DFT results

PBEsol predicts that fluorite-type AuGa2 (-1.2% strain applied along the [001] axis) has an electronic density of states near the Fermi level (within about 0.2 eV) of 0.304 states/eV per atom, an avg. Fermi velocity vF of 11.25 10⁵ m/s, a Drude plasma energy ħω_p averaged over directions of 7.658 eV, an intraband plasma energy for polarisation parallel to the basal plane of 7.692 eV, a Drude plasma energy ħω_p along the c axis of 7.588 eV and a direction-averaged resistivity scaling figure of merit (ρ0λ) of 10.19 10⁻¹⁶ Ω m². PBEsol gives tetragonal HfMo2N4Zr [P4/mmm] (keeping the HfZrTi2N4 lattice) an electronic density of states near the Fermi level (within about 0.2 eV) of 0.631 states/eV per atom. PBEsol gives TiRuAgCu [I-4m2] (remark: doubtful) an electronic density of states near the Fermi level (within about 0.2 eV) of 0.381 states/eV per atom. optB88-vdW predicts that tetragonal GaPPt5 [P4/mmm] has an electronic density of states near the Fermi level (within about 0.2 eV) of 0.166 states/eV per atom. PBEsol gives monoclinic GeIrPtSi [Pm] (keeping the PtNiGeSi lattice) an electronic density of states near the Fermi level (within about 0.2 eV) of 0.165 states/eV per atom. rSCAN gives LiLaBi2 [P4/nmm] (+1.5% uniaxial strain along [110], other dimensions held) (remark: doubtful) an electronic density of states near the Fermi level (within about 0.2 eV) of 0.241 states/eV per atom. PBEsol predicts that cubic AgGeNi2 [Fm-3m] has an electronic density of states near the Fermi level (within about 0.2 eV) of 0.583 states/eV per atom, an avg. Fermi velocity vF of 5.642 10⁵ m/s, a G_VRH of 9.21 GPa, a VRH-averaged elastic modulus E of 27.17 GPa, a C11 of 180.5 GPa and a C12 of 172.3 GPa. PBEsol gives rocksalt zirconium monoboride [Fm-3m] an electronic density of states near the Fermi level (within about 0.2 eV) of 0.577 states/eV per atom, an avg. Fermi velocity vF of 6.470 10⁵ m/s, a Drude plasma energy ħω_p averaged over directions of 6.797 eV and a direction-averaged resistivity scaling figure of merit (ρ0λ) of 7.183 10⁻¹⁶ Ω m². optB88-vdW gives cubic LuPd2Sn [Fm-3m] an electronic density of states near the Fermi level (within about 0.2 eV) of 0.462 states/eV per atom, an avg. Fermi velocity vF of 5.764 10⁵ m/s, a G_VRH of 31.89 GPa, a VRH-averaged elastic modulus E of 87.71 GPa, a C11 of 138.0 GPa and a C12 of 106.7 GPa. vdW-DF-cx predicts that NiAs-type CuSn [P63/mmc] (pressure: 6 GPa) has an electronic density of states near the Fermi level (within about 0.2 eV) of 0.298 states/eV per atom and an avg. Fermi velocity vF of 11.73 10⁵ m/s. PBEsol predicts that trigonal CHfNZr [P3m1] has an electronic density of states near the Fermi level (within about 0.2 eV) of 0.311 states/eV per atom, an avg. Fermi velocity vF of 5.225 10⁵ m/s, a G_VRH of 154.7 GPa, a VRH-averaged elastic modulus E of 384.5 GPa, a C11 of 478.1 GPa and a C12 of 154.8 GPa. WC predicts that niobium metal has an electronic density of states near the Fermi level (within about 0.2 eV) of 1.496 states/eV per atom and an avg. Fermi velocity vF of 5.694 10⁵ m/s. PBEsol gives NaCl-type cadmium(II) telluride an electronic density of states near the Fermi level (within about 0.2 eV) of 0.441 states/eV per atom, an avg. Fermi velocity vF of 6.047 10⁵ m/s and a ΔE relative to the WZ phase of 111.2 meV/atom. optB88-vdW gives cubic zirconium trialuminide [Pm-3m] (keeping the ZrIr3 lattice) an electronic density of states near the Fermi level (within about 0.2 eV) of 0.395 states/eV per atom and an avg. Fermi velocity vF of 7.954 10⁵ m/s. r2SCAN predicts that NaCl-type indium(II) telluride has an electronic density of states near the Fermi level (within about 0.2 eV) of 0.485 states/eV per atom and an avg. Fermi velocity vF of 9.358 10⁵ m/s. PBE gives a sheet of zirconium(IV) telluride (180°-twisted bilayer, Te-on-Te stacking) an electronic density of states near the Fermi level (within about 0.2 eV) of 0.305 states/eV per atom.